* Ni4AlGe3 (space group Cm): PBEsol+DMFT at 600 K with a fixed double counting, paramagnetic DMFT gap in the paramagnetic phase 0.0 eV, m*/m_band (DMFT) 1.22, linear specific-heat coefficient γ (DMFT, per f.u.) 10.1 mJ/(mol K²), max. local √⟨m_z²⟩ (DMFT) 0.99 Bohr magnetons, largest long-time local moment (z component, paramagnetic DMFT) 0.05 Bohr magnetons
* Y2Fe3Ru (space group R-3m), u: 5.0, double counting: fixed, bands: r2scan, kelvin: 600: r²SCAN+DMFT at 600 K with U = 5 eV and a fixed double counting, paramagnetic DMFT gap in the paramagnetic phase 0.0 eV, largest long-time local moment (z component, paramagnetic DMFT) 1.30 Bohr magnetons, max. local √⟨m_z²⟩ (DMFT) 2.18 Bohr magnetons
* MnCo3B4 (space group Pm), double counting: fixed, kelvin: 600: r²SCAN+DMFT at 600 K with a fixed double counting, paramagnetic DMFT gap in the paramagnetic phase 0.0 eV
* V11Mn8Al5 (space group C2/m), double counting: fixed, bands: r2scan, kelvin: 600: r²SCAN+DMFT at 600 K with a fixed double counting, paramagnetic DMFT gap in the paramagnetic phase 0.0 eV
* Cr2GeC MAX phase, double counting: fixed, bands: r2scan, kelvin: 600: r²SCAN+DMFT at 600 K with a fixed double counting, paramagnetic DMFT gap in the paramagnetic phase 0.0 eV, largest long-time local moment (z component, paramagnetic DMFT) 0.59 Bohr magnetons, max. local √⟨m_z²⟩ (DMFT) 2.05 Bohr magnetons [measured: Cr2GeC (Cr2AlC type, P63/mmc): band gap 0 eV (a metal, no gap)]
* VPd2Cu (space group Pmmm), double counting: fixed, bands: pbesol, kelvin: 600: PBEsol+DMFT at 600 K with a fixed double counting, paramagnetic DMFT gap in the paramagnetic phase 0.0 eV, m*/m_band (DMFT) 2.00, linear specific-heat coefficient γ (DMFT, per f.u.) 22.2 mJ/(mol K²), largest long-time local moment (z component, paramagnetic DMFT) 1.31 Bohr magnetons, max. local √⟨m_z²⟩ (DMFT) 2.29 Bohr magnetons
* NiCo2S4 (space group C2/m): PBEsol+DMFT at 600 K with a fixed double counting, paramagnetic DMFT gap in the paramagnetic phase 0.0 eV, m*/m_band (DMFT) 1.63, linear specific-heat coefficient γ (DMFT, per f.u.) 16.6 mJ/(mol K²), max. local √⟨m_z²⟩ (DMFT) 1.34 Bohr magnetons, largest long-time local moment (z component, paramagnetic DMFT) 0.37 Bohr magnetons [measured: NiCo2S4 (spinel, Fd-3m): band gap 0 eV (metallic, no gap)]
* ZnRuO4 (space group P2/c), double counting: following, bands: pbesol, kelvin: 600: PBEsol+DMFT at 600 K, paramagnetic DMFT gap in the paramagnetic phase 0.0 eV, m*/m_band (DMFT) 1.75, linear specific-heat coefficient γ (DMFT, per f.u.) 16.5 mJ/(mol K²), largest long-time local moment (z component, paramagnetic DMFT) 0.83 Bohr magnetons, max. local √⟨m_z²⟩ (DMFT) 1.86 Bohr magnetons
* La2Co2GeSi (space group P4mm), double counting: fixed, kelvin: 600: PBEsol+DMFT at 600 K with a fixed double counting, paramagnetic DMFT gap in the paramagnetic phase 0.0 eV, m*/m_band (DMFT) 1.80, linear specific-heat coefficient γ (DMFT, per f.u.) 29.4 mJ/(mol K²), largest long-time local moment (z component, paramagnetic DMFT) 0.40 Bohr magnetons, max. local √⟨m_z²⟩ (DMFT) 1.47 Bohr magnetons
* Co2CrGe (space group P6_3/mmc), double counting: fixed, bands: pbesol, kelvin: 600: PBEsol+DMFT at 600 K with a fixed double counting, paramagnetic DMFT gap in the paramagnetic phase 0.0 eV, largest long-time local moment (z component, paramagnetic DMFT) 2.17 Bohr magnetons, max. local √⟨m_z²⟩ (DMFT) 2.96 Bohr magnetons
* V2Cr2GaAl (space group P3m1), double counting: fixed, bands: r2scan, kelvin: 600: r²SCAN+DMFT at 600 K with a fixed double counting, paramagnetic DMFT gap in the paramagnetic phase 0.0 eV, long-lived local magnetic moment (DMFT) 1.65 Bohr magnetons, DMFT instantaneous local magnetic moment 2.6 Bohr magnetons
* Mg2VO3 (space group Cm), double counting: following, kelvin: 600: r²SCAN+DMFT at 600 K, paramagnetic DMFT gap in the paramagnetic phase 3.5 eV, largest long-time local moment (z component, paramagnetic DMFT) 2.90 Bohr magnetons, max. local √⟨m_z²⟩ (DMFT) 2.97 Bohr magnetons
* Nb8V3N12 (space group P-31m), double counting: fixed, bands: pbesol, kelvin: 600: PBEsol+DMFT at 600 K with a fixed double counting, paramagnetic DMFT gap in the paramagnetic phase 0.0 eV, m*/m_band (DMFT) 2.73, linear specific-heat coefficient γ (DMFT, per f.u.) 86.0 mJ/(mol K²), largest long-time local moment (z component, paramagnetic DMFT) 1.60 Bohr magnetons, max. local √⟨m_z²⟩ (DMFT) 2.19 Bohr magnetons
* FeCoPd2As2 (space group P-4m2), double counting: fixed, bands: r2scan, kelvin: 600: r²SCAN+DMFT at 600 K with a fixed double counting, paramagnetic DMFT gap in the paramagnetic phase 0.0 eV, largest long-time local moment (z component, paramagnetic DMFT) 0.73 Bohr magnetons, max. local √⟨m_z²⟩ (DMFT) 1.88 Bohr magnetons
* HfTiMnNiSi2 (space group P2_1/m), double counting: fixed, bands: pbesol, kelvin: 600: PBEsol+DMFT at 600 K with a fixed double counting, paramagnetic DMFT gap in the paramagnetic phase 0.0 eV, m*/m_band (DMFT) 2.74, linear specific-heat coefficient γ (DMFT, per f.u.) 39.2 mJ/(mol K²), long-lived local magnetic moment (DMFT) 1.71 Bohr magnetons, DMFT instantaneous local magnetic moment 2.54 Bohr magnetons
* Zr2Ni12P7 (space group P-6): PBEsol+DMFT at 600 K with a fixed double counting, paramagnetic DMFT gap in the paramagnetic phase 0.0 eV, m*/m_band (DMFT) 1.23, linear specific-heat coefficient γ (DMFT, per f.u.) 20.7 mJ/(mol K²), max. local √⟨m_z²⟩ (DMFT) 1.00 Bohr magnetons, largest long-time local moment (z component, paramagnetic DMFT) 0.10 Bohr magnetons
* TiCr2AlC2 (space group P6_3/mmc), double counting: fixed, bands: r2scan, kelvin: 600: r²SCAN+DMFT at 600 K with a fixed double counting, paramagnetic DMFT gap in the paramagnetic phase 0.0 eV, largest long-time local moment (z component, paramagnetic DMFT) 0.60 Bohr magnetons, max. local √⟨m_z²⟩ (DMFT) 2.02 Bohr magnetons
* FeNi5P (space group P4/mmm): PBEsol+DMFT at 600 K with a fixed double counting, paramagnetic DMFT gap in the paramagnetic phase 0.0 eV, max. local √⟨m_z²⟩ (DMFT) 2.91 Bohr magnetons, largest long-time local moment (z component, paramagnetic DMFT) 2.74 Bohr magnetons
* tetrataenite (FeNi): r²SCAN+DMFT at 600 K with a fixed double counting, paramagnetic DMFT gap in the paramagnetic phase 0.0 eV, max. local √⟨m_z²⟩ (DMFT) 2.47 Bohr magnetons, long-lived local magnetic moment (DMFT) 2.00 Bohr magnetons
* VFe4Co3Be16 (space group P-43m), double counting: fixed, bands: r2scan, kelvin: 600: r²SCAN+DMFT at 600 K with a fixed double counting, paramagnetic DMFT gap in the paramagnetic phase 0.0 eV, largest long-time local moment (z component, paramagnetic DMFT) 0.60 Bohr magnetons, max. local √⟨m_z²⟩ (DMFT) 1.86 Bohr magnetons
* Ti4Ta2C5 (space group C2/m): r²SCAN+DMFT at 600 K with a fixed double counting, paramagnetic DMFT gap in the paramagnetic phase 0.0 eV, m*/m_band (DMFT) 1.08, linear specific-heat coefficient γ (DMFT, per f.u.) 8.3 mJ/(mol K²), max. local √⟨m_z²⟩ (DMFT) 1.51 Bohr magnetons, largest long-time local moment (z component, paramagnetic DMFT) 0.04 Bohr magnetons
* VSi6C6HS2 (space group P3m1): PBEsol+DMFT at 600 K with a fixed double counting, paramagnetic DMFT gap in the paramagnetic phase 0.0 eV, m*/m_band (DMFT) 1.38, linear specific-heat coefficient γ (DMFT, per f.u.) 3.9 mJ/(mol K²), max. local √⟨m_z²⟩ (DMFT) 1.94 Bohr magnetons, largest long-time local moment (z component, paramagnetic DMFT) 0.49 Bohr magnetons
* Ti4Mn2O (space group Fd-3m), double counting: fixed, bands: pbesol, kelvin: 600: PBEsol+DMFT at 600 K with a fixed double counting, paramagnetic DMFT gap in the paramagnetic phase 0.0 eV, m*/m_band (DMFT) 1.34, linear specific-heat coefficient γ (DMFT, per f.u.) 15.2 mJ/(mol K²), long-lived local magnetic moment (DMFT) 0.48 Bohr magnetons, DMFT instantaneous local magnetic moment 2.18 Bohr magnetons
* Ni11Ir (space group P-62m), double counting: fixed, bands: r2scan, kelvin: 600: r²SCAN+DMFT at 600 K with a fixed double counting, paramagnetic DMFT gap in the paramagnetic phase 0.0 eV, largest long-time local moment (z component, paramagnetic DMFT) 0.31 Bohr magnetons, max. local √⟨m_z²⟩ (DMFT) 1.04 Bohr magnetons